DFT results

Nb0.5Ti0.5C (Fm-3m), random alloy by r2SCAN -> average Nb–C nearest-neighbor distance 2.22 angstrom, average Ti–C nearest-neighbor distance 2.19 angstrom
V3Si0.25Sb0.75 (Pm-3n), random solid solution by r2SCAN -> average V–Si nearest-neighbor distance 2.64 angstrom, average V–Sb nearest-neighbor distance 2.74 angstrom
Cu0.492Ag0.508 (Fm-3m), random solid solution by r2SCAN -> average Cu–Cu nearest-neighbor distance 2.67 angstrom, average Cu–Ag nearest-neighbor distance 2.74 angstrom, average Ag–Ag nearest-neighbor distance 2.80 angstrom
Be0.875Zn0.125SiN2 (Pna2_1), random solid solution by r2SCAN -> average Be–N nearest-neighbor distance 1.78 angstrom, average Zn–N nearest-neighbor distance 1.96 angstrom
CuGa0.125B0.875S2 (I-42d), random solid solution by r2SCAN -> average Ga–S nearest-neighbor distance 2.24 angstrom, average B–S nearest-neighbor distance 1.96 angstrom
Hf0.5Mg0.5B2 (P6/mmm), random alloy by r2SCAN -> average Hf–B nearest-neighbor distance 2.50 angstrom, average Mg–B nearest-neighbor distance 2.51 angstrom
SrGd1.25Y0.75O4 (Pnma), random solid solution by r2SCAN -> average Gd–O nearest-neighbor distance 2.33 angstrom, average Y–O nearest-neighbor distance 2.30 angstrom
Ga0.875Fe0.125As (F-43m), random solid solution by r2SCAN (remark: HSE06's gap comes out narrower than the semilocal one, so one of them is wrong) -> average Ga–As nearest-neighbor distance 2.46 angstrom, average Fe–As nearest-neighbor distance 2.43 angstrom
PtSe1.486S0.514 (P-3m1), random solid solution by r²SCAN+rVV10 -> average Pt–Se nearest-neighbor distance 2.51 angstrom, average Pt–S nearest-neighbor distance 2.41 angstrom
Pb0.933Hg0.067Te (Fm-3m), random solid solution by r²SCAN+rVV10 -> average Pb–Te nearest-neighbor distance 3.24 angstrom, average Hg–Te nearest-neighbor distance 3.14 angstrom
YV0.75P0.25O4 (I4_1/amd), random solid solution by r2SCAN -> average V–O nearest-neighbor distance 1.70 angstrom, average P–O nearest-neighbor distance 1.55 angstrom
Ni0.5Mg1.5V2O7 (P2_1/c), random solid solution by r²SCAN+U -> average Ni–O nearest-neighbor distance 2.06 angstrom, average Mg–O nearest-neighbor distance 2.08 angstrom
Co2Mn0.5V0.5Al (Fm-3m), random solid solution by r2SCAN -> average Co–Mn nearest-neighbor distance 2.49 angstrom, average Co–V nearest-neighbor distance 2.44 angstrom
MgGe0.75Si0.25As2 (I-42d), random alloy by r2SCAN -> average Ge–As nearest-neighbor distance 2.44 angstrom, average Si–As nearest-neighbor distance 2.36 angstrom
Cd0.375Zn0.625GeP2 (I-42d), random solid solution by r2SCAN -> average Cd–P nearest-neighbor distance 2.52 angstrom, average Zn–P nearest-neighbor distance 2.38 angstrom
Hf0.762Mo0.238S2 (P-3m1), random alloy by r²SCAN+rVV10 -> average Hf–S nearest-neighbor distance 2.53 angstrom, average Mo–S nearest-neighbor distance 2.48 angstrom